Ca(110) on a RuGe(110) substrate was studied in r2SCAN+rVV10 (remark: this method failed a lab check: work of separation), where its W$_{sep}$ equals 2.62 J/m2.
Within r2SCAN, orthorhombic Ti$_{5}$Tl (space group Cmmm) is found to have a formation energy from the elements of -0.04 eV per atom.
Sn4Pb2S3Te3 (space group P2/m) was studied in SevenNet-l3i5 (machine-learned potential), where its G$_{Hill}$ equals 12.89 GPa, its VRH Young's modulus equals 34.52 GPa, its ν$_{H}$ equals 0.340, its polycrystalline longitudinal sound velocity equals 2.904 km s⁻¹, its polycrystalline transverse sound velocity equals 1.431 km s⁻¹ and its θ$_{D}$ from elastic constants equals 153.8 K.
Within r2SCAN+rVV10 with HSE06 band edges, the CsCl(110)/BAs(110) interface is found to have a valence-band offset (film minus the substrate) of -1.55 eV and a conduction-band offset (film minus the substrate) of 3.28 eV.
Within r2SCAN, hexagonal Ta$_{2}$PtGa$_{3}$ (space group P6$_{3}$/mmc) is found to have a plasma energy ħω_p of 3.19 eV, a v$_{F}$,rms of 4.33 ×10⁵ m/s, a resistivity–mean free path product (ρλ) of 23.7 ×10⁻¹⁶ Ω m², a lowest Drude plasma frequency of 2.89 eV, a maximum plasma frequency of 3.70 eV and a ρ × λ (best axis) of 19.0 ×10⁻¹⁶ Ω m².
Within r2SCAN, Ba2RhIrN2 (space group Pmmm) is found to have a perceptual lightness L* of 69, a CIELAB a* of 4, a b* (CIELAB color) of 5 and a CIELAB chroma C* of 7.
Within LDA, a neutral Al-on-Y antisite (site 2 of 2) in Y2Sc3AlN6 (space group Pm) (24-atom cell) is found to have a calculated widest DOS gap near the Fermi level E$_{F}$ of 0.578 eV and a calculated HOMO-LUMO energy gap ΔE$_{HL}$ of 0.578 eV.
hexagonal LaRh$_{6}$GeSi$_{3}$ (space group P-6m2) was studied in r2SCAN, where its shear modulus equals 89.0 GPa, its Young's modulus of elasticity equals 233 GPa, its Poisson ratio equals 0.31, its crystallographic density D$_{x}$ equals 9.17 g/cm³, its bulk modulus −V(∂P/∂V) equals 204 GPa and its elastic anisotropy (universal index) equals 0.11.